Simulation summary

- Au4Ag5In3 (P3m1): PBEsol unit cell volume 214.6 Å³, number of formula units Z 1
- B2 GaRu (#221): PET-OMAD-S (machine-learned potential) cell volume V (Z = 1) 26.68 Å³, volume per atom 13.34 Å³
- ZnGeO2 (Cmc21): LDA unit cell volume (16 atoms) 179.4 Å³
- Sc5SbSe2Te7 (P3m1): r2SCAN+rVV10 unit cell volume (Z = 1) 435.1 Å³